DFT results

Crystal & Symmetry & Case & Method & Remark & Result \\
\hline
SnNi$_{4}$As$_{3}$ & P$\bar{6}$m2, #187 & - & r²SCAN & - & shear elastic modulus 53 GPa; elastic modulus (E) 141 GPa \\
ordered Hg$_{0.75}$Zn$_{0.25}$Se & Amm2, #38 & P = 2 GPa & PET-OMat-S (machine-learned potential) & - & volume per atom 27.7 Å³ per atom \\
Y$_{2}$SrS$_{4}$ & Pnma, #62 & Zr$_{\mathrm{Y}}$, crystallographic site 4c, frac. coords. [0.08, 0.25, 0.9] & r2SCAN with HSE06 band edges & further charges may be stable & E$_{ZPL}$ (hole capture, initial charge 0) 2.26 eV; lattice relaxation energy for hole capture by the 0 charge state 0.41 eV; mean phonon energy ħω for hole capture at q = 0 35 meV; lower bound on the HR factor for hole capture at charge 0 11.7; classical NMP hole-capture barrier (initial charge state 0) 2.09 eV; peak emission energy E$_{em}$ for hole capture at charge 0 (if radiative) 1.85 eV \\
MoPd6Al & P4/mmm & - & EAM (force field) & - & lowest Γ-point phonon frequency excluding acoustic modes (imaginary reported as negative) 87.34 cm⁻¹ \\
Pnma LaBO3(101) on P4/nmm BiOF(001) & - & - & r2SCAN+rVV10 with HSE06 band edges & - & VBM of LaBO$_{3}$ relative to BiOF 0.66 eV \\
palladium silicide & Pnma, #62 & - & r²SCAN & - & single-axis rms displacement u$_{rms}$ (Pd, 0 K) 0.037 Å; single-axis rms displacement u$_{rms}$ (Si, 0 K) 0.049 Å \\
Bi$_{2}$RhZr$_{3}$Hf$_{3}$ & P$\bar{6}$2m, #189 & - & r²SCAN & - & imaginary part of the interband dielectric function at 0.5 eV 42; imaginary part of the interband dielectric function at 0.75 eV 32; imaginary part of the interband dielectric function at 1 eV 28; imaginary part of the interband dielectric function at 1.25 eV 29; imaginary part of the interband dielectric function at 1.5 eV 29; imaginary part of the interband dielectric function at 2 eV 21 \\
ordered AgIn$_{0.5}$Ga$_{0.5}$Te$_{2}$ & I$\bar{4}$2m, #121 & electrons as charge carriers & r2SCAN + spin-orbit coupling & The undoped crystal's own electrons and holes change the coefficient by 10 μV/K or more up to 10¹⁹ per cm³ at 600 K and up to 10¹⁹ at 900 K, and the second set's often at heavier doping and lower temperature too. Those values hang on the gap, and on giving electrons and holes the same relaxation time. r2SCAN usually makes a gap too narrow. HSE06 gives these bands a gap of 0.43 eV & maximum S²σ/τ at room temperature 3.8 ×10¹⁰ W/(m K² s); maximum S²σ/τ at 600 K 13 ×10¹⁰ W/(m K² s); maximum S²σ/τ at 900 K 25 ×10¹⁰ W/(m K² s) \\